DFT results

iron indium tin sulfide Fe3InSnS2 (R-3m)
functional: r2SCAN meta-GGA
(ρλ)_max (worst transport axis): 64.3 ×10⁻¹⁶ Ω m²
spin polarization P of the electric current: 94 %

La4PdZn3 intermetallic (P4/mmm)
functional: r2SCAN meta-GGA
(ρλ)_max (worst transport axis): 26.9 ×10⁻¹⁶ Ω m²

La2Cu4InSn3 intermetallic (P-4m2)
functional: r2SCAN meta-GGA
(ρλ)_max (worst transport axis): 28.9 ×10⁻¹⁶ Ω m²

HfFeSn intermetallic (P-62m)
functional: r2SCAN meta-GGA
(ρλ)_max (worst transport axis): 92.1 ×10⁻¹⁶ Ω m²

niobium gallium silicide Nb5GaSi2 (I4/mcm)
functional: r2SCAN meta-GGA
(ρλ)_max (worst transport axis): 31.1 ×10⁻¹⁶ Ω m²

scandium titanium nitride ScTiN (Pnma)
functional: r2SCAN meta-GGA
(ρλ)_max (worst transport axis): 176 ×10⁻¹⁶ Ω m²

tin telluride Sn5Te6 (R-3m)
functional: r2SCAN+rVV10
(ρλ)_max (worst transport axis): 41.8 ×10⁻¹⁶ Ω m²

Fe4Ni5 intermetallic (Immm)
functional: r2SCAN meta-GGA
(ρλ)_max (worst transport axis): 10.9 ×10⁻¹⁶ Ω m²
spin polarization P of the electric current: 81 %

HfTi5Pt6 intermetallic (Cmmm)
functional: r2SCAN meta-GGA
(ρλ)_max (worst transport axis): 13.2 ×10⁻¹⁶ Ω m²
spin polarization P of the electric current: 5 %

Co3IrGa4 intermetallic (I4/mmm)
functional: r2SCAN meta-GGA
(ρλ)_max (worst transport axis): 24.0 ×10⁻¹⁶ Ω m²
spin polarization P of the electric current: 17 %

La2Pd5Ga intermetallic (I4mm)
functional: r2SCAN meta-GGA
(ρλ)_max (worst transport axis): 43.2 ×10⁻¹⁶ Ω m²

Sc5In2Ga2 intermetallic (Cmce)
functional: r2SCAN meta-GGA
(ρλ)_max (worst transport axis): 39.5 ×10⁻¹⁶ Ω m²
spin polarization P of the electric current: -14 %